{"formula": "monoclinic Co2NiCu", "sg": "C2/m, #12", "xc": "DFT-PBEsol", "conventional cell volume [Å³]": 84.94, "number of formula units Z": 2}
{"formula": "orthorhombic CaYAgTe3", "sg": "Cmcm, #63", "xc": "PET-MAD-S 1.6 (machine-learned potential)", "conventional cell volume [Å³]": 712.9, "number of formula units Z": 4}
{"formula": "rhombohedral Th2Co11Ni6", "sg": "R-3m, #166", "xc": "DFT (r2SCAN)", "unit cell volume (hexagonal axes, Z = 3) [Å³]": 728.5, "volume per atom [Å³]": 12.78}
{"formula": "hexagonal LaRh3Sn2", "sg": "P6/mmm, #191", "xc": "DFT (r2SCAN)", "volume of the conventional unit cell [Å³]": 120.5, "number of formula units Z": 1}
{"formula": "trigonal CoPdNi", "sg": "P3m1, #156", "xc": "DFT-PBEsol", "cell volume [Å³]": 36.03, "number of formula units Z": 1}
{"formula": "NiFe", "sg": "Pm-3m", "xc": "DFT-PBEsol", "unit cell volume (2 atoms) [Å³]": 22.12}
{"formula": "tetragonal ordered Sr0.2Ca0.8Zn", "sg": "P4/mmm, #123", "xc": "DFT (r2SCAN)", "cell volume [Å³]": 253.2, "number of atoms in the cell": 10, "volume per atom [Å³]": 25.32}
{"formula": "cubic PdNiSi", "sg": "F-43m, #216", "xc": "DFT-PBEsol", "cell volume [Å³]": 169.5, "number of atoms in the cell": 12}
{"formula": "tetragonal ordered Hf0.5Ti0.5Pd", "sg": "P4/mmm, #123", "xc": "DFT (r2SCAN)", "cell volume V (4 atoms) [Å³]": 66.72, "volume per atom [Å³]": 16.68}
{"formula": "tetragonal Mg2VF6", "sg": "P42/mnm, #136", "xc": "DFT (r2SCAN)", "unit-cell volume [Å³]": 204.5, "number of formula units Z": 2}
{"formula": "Fe6Al2B", "sg": "P-62m", "xc": "MACE-MPA-0 (machine-learned potential)", "unit cell volume [Å³]": 102.8, "number of formula units Z": 1, "volume per atom [Å³]": 11.42}
{"formula": "rhombohedral AuGaSiF6", "sg": "R3m, #160", "xc": "DFT (r2SCAN)", "volume of the unit cell (hexagonal axes, 27 atoms) [Å³]": 437.4}
{"formula": "trigonal Cm2O2S", "sg": "P-3m1, #164", "xc": "DFT (r2SCAN)", "unit cell volume [Å³]": 89.50, "number of atoms in the cell": 5}
{"formula": "trigonal ordered Cd0.25Hg0.75S", "sg": "P3m1, #156", "xc": "Stillinger-Weber (force field)", "cell volume [Å³]": 401.0, "number of atoms in the cell": 16, "volume per atom [Å³]": 25.06}
{"formula": "orthorhombic Li2GeTe3", "sg": "Imm2, #44", "xc": "TPSS", "cell volume V [Å³]": 370.1, "number of atoms in the cell": 12}
{"formula": "omega-phase Ti", "xc": "DFT-PBEsol", "cell volume (3 atoms) [Å³]": 49.43, "volume per atom [Å³]": 16.48}
{"formula": "tavorite-type V(PO4)F", "xc": "r²SCAN+rVV10", "volume of the unit cell (Z = 4) [Å³]": 315.8, "volume per atom [Å³]": 11.28}
{"formula": "tetragonal VWO5", "sg": "I4mm, #107", "xc": "MACE-MPA-0 (machine-learned potential)", "unit cell volume [Å³]": 244.5, "number of formula units Z": 2}
{"formula": "YCrPd6", "sg": "P4/mmm", "xc": "PET-OMat-S (machine-learned potential)", "remark": "not the ground state", "cell volume [Å³]": 129.8, "number of atoms in the cell": 8}
{"formula": "RbGaHf2O6", "sg": "P4/mmm", "xc": "PET-MAD-S 1.6 (machine-learned potential)", "volume of the unit cell [Å³]": 145.3, "number of atoms in the cell": 10, "volume per atom [Å³]": 14.53}
{"formula": "tetragonal CsLi2F3", "sg": "I4/mmm, #139", "xc": "DFT-PBEsol", "volume of the conventional unit cell [Å³]": 159.5, "number of atoms in the cell": 12, "volume per atom [Å³]": 13.29}
{"formula": "cubic FeCoMn2", "sg": "F-43m, #216", "xc": "MEAM (force field)", "volume of the unit cell (16 atoms) [Å³]": 187.8}
{"formula": "tetragonal SrZrNSF", "sg": "P4/nmm, #129", "xc": "DFT (r2SCAN)", "unit cell volume [Å³]": 193.8, "number of formula units Z": 2}
{"formula": "BaAgCuZn", "sg": "R3m", "xc": "SevenNet-l3i5 (machine-learned potential)", "volume of the unit cell (hexagonal axes, 12 atoms) [Å³]": 300.7}
{"formula": "Sn2SiGeO8", "sg": "Immm", "xc": "SevenNet-l3i5 (machine-learned potential)", "cell volume [Å³]": 255.6, "number of atoms in the cell": 24}
{"formula": "orthorhombic TaVPt6", "sg": "Cmmm, #65", "xc": "DFT (LDA)", "unit-cell volume (16 atoms) [Å³]": 235.5}
{"formula": "orthorhombic Ag3Cu3Sn2", "sg": "Amm2, #38", "xc": "DFT-PBE", "unit cell volume (16 atoms) [Å³]": 275.6}
{"formula": "hexagonal PuAgSn", "sg": "P63/mmc, #194", "xc": "DFT (r2SCAN)", "volume of the conventional unit cell (6 atoms) [Å³]": 141.7}
{"formula": "monoclinic Bi2(SeO3)2(SeO4)", "sg": "C2/c, #15", "xc": "r²SCAN+rVV10", "volume of the conventional unit cell [Å³]": 869.4, "number of formula units Z": 4}
{"formula": "tetragonal CaAgSiGe2", "sg": "I4mm, #107", "xc": "DFT (r2SCAN)", "unit-cell volume (10 atoms) [Å³]": 201.3, "volume per atom [Å³]": 20.13}
{"formula": "K2Mo3O10", "sg": "C2/c", "xc": "DFT (r2SCAN)", "conventional cell volume (60 atoms) [Å³]": 977.4}
{"formula": "klockmannite CuSe", "sg": "P63/mmc", "xc": "MS2", "unit-cell volume (Z = 6) [Å³]": 235.2}